Computed values

We ran r2SCAN with spin–orbit coupling on SnGeTe2 in R-3m and found that its r2SCAN band gap with spin-orbit coupling is 0.00 eV.

When BaHf$_{15}$O$_{31}$ in P1, No. 1 is calculated with r2SCAN meta-GGA, the average net Bader charge per Ba atom is 1.53 e, the average net Bader charge per Hf atom is 2.72 e and the average net Bader charge per O atom is -1.36 e.